MgAgAu2Al2 [P-3m1] was studied in r²SCAN, where its energy above hull equals 68 meV/atom, its cohesive energy equals 3.48 eV/atom, its states at Fermi level equals 0.23 per eV per atom, its unenhanced Sommerfeld coefficient equals 3.24 mJ/(mol K²), its density equals 9.55 g/cm³ and its formation energy with spin-orbit coupling equals -0.397 eV/atom.

Within r²SCAN, Ag4SO4 [I-42m] is found to have an energy above hull of 78 meV/atom, a cohesive energy of 3.59 eV/atom, a states at Fermi level of 0.02 per eV per atom, an unenhanced Sommerfeld coefficient of 0.45 mJ/(mol K²) and a density of 6.31 g/cm³.

Within r²SCAN, Sr₈Sn₂Si (strontium tin silicide) [C2/m] is found to have an energy above hull of 95 meV/atom, a cohesive energy of 2.76 eV/atom, a states at Fermi level of 0.36 per eV per atom, an unenhanced Sommerfeld coefficient of 9.2 mJ/(mol K²), a density of 3.70 g/cm³ and a formation energy with spin-orbit coupling of -0.442 eV/atom.

Within r²SCAN, intermetallic Hf₄FeCo [I422] is found to have an energy above hull of 88 meV/atom, a cohesive energy of 5.92 eV/atom, a states at Fermi level of 0.74 per eV per atom, an unenhanced Sommerfeld coefficient of 10.44 mJ/(mol K²), a density of 12.76 g/cm³ and a formation energy with spin-orbit coupling of -0.122 eV/atom.

Ti6FeSi2 [P-62m] was studied in r²SCAN, where its energy above hull equals 51 meV/atom, its cohesive energy equals 5.15 eV/atom, its states at Fermi level equals 0.79 per eV per atom, its unenhanced Sommerfeld coefficient equals 16.83 mJ/(mol K²) and its density equals 4.86 g/cm³.

BaSr3Pd [Pmn21] was studied in r2SCAN+rVV10, where its energy above hull equals 6 meV/atom, its cohesive energy equals 2.77 eV/atom, its states at Fermi level equals 0.62 per eV per atom, its unenhanced Sommerfeld coefficient equals 7.35 mJ/(mol K²) and its density equals 3.59 g/cm³.

intermetallic Pd₆Au₅In [Cmmm] was studied in r²SCAN, where its energy above hull equals 1 meV/atom, its cohesive energy equals 3.92 eV/atom, its states at Fermi level equals 0.28 per eV per atom, its unenhanced Sommerfeld coefficient equals 7.9 mJ/(mol K²), its density equals 14.7 g/cm³ and its formation energy with spin-orbit coupling equals -0.248 eV/atom.

ZnNi₄O₈ (zinc nickel oxide) [R3̄m] was studied in r²SCAN, where its energy above hull equals 31 meV/atom, its cohesive energy equals 4.36 eV/atom, its states at Fermi level equals 0.04 per eV per atom, its unenhanced Sommerfeld coefficient equals 1.3 mJ/(mol K²) and its density equals 5.23 g/cm³.